DFT results

Q: What does r2SCAN+rVV10 give for monoclinic Ge3AsP2 (space group C2/m)?
A: The modulus of rigidity is 25.7 GPa, the elastic modulus (E) is 61.6 GPa, the ν is 0.20, the theoretical density is 4.42 g/cm3, the bulk modulus of elasticity is 20.4 GPa and the Ranganathan–Ostoja-Starzewski anisotropy index is 4.9.

Task: estimate the r2SCAN meta-GGA result for AgIn4Sn4 (space group I-42m).
Answer: Bader partial charge averaged over Ag sites -0.48 e, Bader partial charge averaged over In sites 0.20 e and Bader partial charge averaged over Sn sites -0.08 e

Q: What does r2SCAN+rVV10 give for orthorhombic OsOF5 (space group Pnma)?
A: The effective density of states for holes at T = 300 K is 2.6e+21 cm⁻³, the splitting between the top valence band and the next same-spin band is 0.00 eV and the separation of the valence-band edges of the two spin channels is 2.04 eV.

Task: estimate the PET-OMat-S (machine-learned potential) result for a (11-20)-oriented hexagonal RbAlPH surface (space group P63mc) (7.9 Å thick).
Answer: surface formation energy 0.42 J/m2

Q: What does MS2 give for rhombohedral LaGaB2O6 (space group R-3) (remark: doubtful)?
A: The reciprocal of the direction-averaged inverse hole effective mass is 3.317 m₀.

Q: What does r2SCAN meta-GGA give for cubic magnesium boride (MgB12) (space group Fm-3m)?
A: The E(VB) − E(VB−1) is 0.00 eV.

Q: What does MACE-MPA-0 (machine-learned potential) give for rhombohedral Ag2MgC2O6 (space group R-3)?
A: The formation energy per atom is -1.46 eV atom⁻¹.

Task: estimate the r2SCAN meta-GGA result for trigonal YCuSeS (space group P3m1) (remark: signs depend on the cell's orientation).
Answer: d33 coefficient for second-harmonic generation -54.0 pm/V, d31 coefficient for second-harmonic generation 16.7 pm/V and d22 coefficient for second-harmonic generation -3.15 pm/V

Task: estimate the r2SCAN+rVV10 result for monoclinic ordered La2Sn0.5Si0.5Te (space group P2/m).
Answer: real dielectric function ε1(633 nm) 7.1 and imaginary permittivity ε″ at 633 nm 8.4

Task: estimate the r2SCAN meta-GGA result for Sr2Au3In4Ga (space group P-4m2).
Answer: Sr 4d contribution to N(EF) in states per eV per Sr atom 0.47, Au 5d contribution to N(EF) in states per eV per Au atom 0.087, In 5s contribution to N(EF) in states per eV per In atom 0.051, In 5p contribution to N(EF) in states per eV per In atom 0.49, Ga 4s contribution to N(EF) in states per eV per Ga atom 0.067 and Ga 4p contribution to N(EF) in states per eV per Ga atom 0.33

Task: estimate the BLYP result for half-Heusler ZrRhBi.
Answer: lowest optical-branch frequency at the BZ center (negative for an imaginary mode) 146.5 1/cm

Q: What does r2SCAN meta-GGA give for orthorhombic calcium magnesium oxide (CaMgO2) (space group Pmmn)?
A: The formation energy per atom is -3.02 eV atom⁻¹.

Task: estimate the r2SCAN+SOC result for conduction electrons in kiddcreekite Cu6SnWS8 (remark: The undoped crystal's own electrons and holes change the coefficient by 10 μV/K or more up to 10¹⁸ per cm³ at 900 K, and the second set's often at heavier doping and lower temperature too. Those values hang on the gap, and on giving electrons and holes the same relaxation time. r2SCAN usually makes a gap too narrow. HSE06 gives these bands a gap of 1.60 eV).
Answer: maximum power factor per unit relaxation time (PF/τ) at 300 K 4.6 ×10¹⁰ W/(m K² s), maximum power factor per unit relaxation time (PF/τ) at 600 K 7.3 ×10¹⁰ W/(m K² s) and maximum power factor per unit relaxation time (PF/τ) at 900 K 11 ×10¹⁰ W/(m K² s)

Q: What does r2SCAN+rVV10 give for hexagonal strontium calcium antimonide (Sr3Ca2Sb3) (space group P63/mcm)?
A: The total DOS at the Fermi energy calculated with SOC is 0.016 per eV per atom.

Q: What does r2SCAN+U give for monoclinic LiFe(CO3)(SO4) (space group P21)?
A: The formation energy per atom is -1.69 eV atom⁻¹.

Q: What does r2SCAN meta-GGA give for trigonal TiNi intermetallic (space group P-3)?
A: The real dielectric function ε1(633 nm) is 1.8 and the imaginary permittivity ε″ at 633 nm is 15.

Q: What does r2SCAN meta-GGA give for FeAsP (space group P21/c)?
A: The Fe 3d electron count per atom (filled states) is 7.0, the occupied Fe 3d band centre relative to the VBM is -1.51 eV, the As 4s electron count per atom (filled states) is 1.7, the occupied As 4s band centre relative to the VBM is -10.82 eV, the As 4p electron count per atom (filled states) is 3.4 and the occupied As 4p band centre relative to the VBM is -3.61 eV.

Task: estimate the r2SCAN with HSE06 band edges result for Au_Hf in monoclinic HfO2.
Answer: E_ZPL (hole capture, initial charge -2) 3.26 eV, Franck–Condon shift for hole capture at charge -2 1.07 eV, average phonon energy ⟨ħω⟩ for hole trapping at a defect of charge -2 61 meV, HR factor S, lower limit (h⁺ capture, charge state -2) 17.6, classical barrier for nonradiative hole capture in charge state -2 1.11 eV and emission maximum assuming radiative hole capture by a center of charge -2 2.18 eV

Q: What does r2SCAN+rVV10 give for CoPt(101)/calcium dialuminate (100)?
A: The minimum atom–atom distance between film and substrate is 1.91 angstrom and the interface dipole barrier is 1.60 eV.

Task: estimate the r2SCAN meta-GGA result for a PdCu3 contact on α-Ga2O3(11-20).
Answer: interfacial energy γ 2.11 J/m2

Task: estimate the r2SCAN+rVV10 shifted to the HSE06 gap result for C22H28F2O9 (space group C2).
Answer: long-wavelength refractive index 1.63, clamped-ion dielectric permittivity ε(∞) 2.66, optical constant n at 589 nm 1.66, Δn(λ → ∞) 0.144, optical anisotropy Δn (589 nm) 0.160 and νd 35

Task: estimate the r2SCAN+rVV10 with HSE06 band edges result for scandium(III) selenide (001) on bismuth stannate (110).
Answer: valence-band edge of the film above that of the substrate 2.35 eV

Task: estimate the r2SCAN+rVV10 result for monoclinic rubidium gold thallium antimonide (Rb3Au2TlSb2) (space group Pm).
Answer: first-neighbor distance r(Au–Sb) 2.64 angstrom, first-neighbor distance r(Au–Tl) 3.26 angstrom, first-neighbor distance r(Rb–Au) 3.51 angstrom and first-neighbor distance r(Rb–Sb) 3.57 angstrom

Task: estimate the HSE06 hybrid DFT result for Mg_Bi in monoclinic bismuth telluride (Bi2Te3) (space group C2/m) (crystallographic site 4i, (x, y, z) = (0.23, 0, 0.69)) (remark: further charges may be stable).
Answer: (+1/-1) transition level above the valence band 0.45 eV and (+1/-1) transition level below the conduction band 0.09 eV

Q: What does OFR2 give for cubic TaZn7 intermetallic (space group Fm-3m) (uniaxial strain ∥ [111]: -1.5%)?
A: The DOS within ~0.2 eV of EF is 0.270 states/eV per atom and the uniaxial stress (+ tensile, − compressive) is -2.350 GPa.

Q: What does r2SCAN+U+rVV10 give for orthorhombic CuC4H4O4·H2O (space group Pmn21)?
A: The sliding barrier ΔE_slide is 14.99 meV/Å² and the interlayer slip barrier (harder-to-shear interface if there are two) is 14.99 meV/Å².

Task: estimate the r2SCAN meta-GGA result for Sc2Cu2Ga (space group Immm).
Answer: Ga 4p electron count per atom (filled states) 3.1 and centroid of the occupied Ga 4p PDOS (EF = 0) -2.66 eV

Q: What does r2SCAN meta-GGA give for InAl4PAs4 (space group R3m)?
A: The electron band mass is 0.34 m₀.

Task: estimate the r2SCAN+rVV10 result for monoclinic nickel cobalt selenide (NiCoSe4) (space group C2/m).
Answer: density of states at the Fermi level 0.34 per eV per atom

Task: estimate the r2SCAN meta-GGA result for tetragonal Ca2Sc2Ge2O (space group I4/mmm).
Answer: density of states at the Fermi level 0.097 per eV per atom

Task: estimate the r2SCAN+rVV10 with HSE06 band edges result for Co_Mg in monoclinic Cu2MgSiTe3S (space group Cm) (at the chemical potential limit most favorable to the defect).
Answer: formation energy (EF = Eg/2) 1.16 eV

Q: What does r2SCAN+rVV10 give for tetragonal calcium manganese silicide (CaMnSi) (space group P4/nmm)?
A: The formation energy per atom is -0.53 eV atom⁻¹.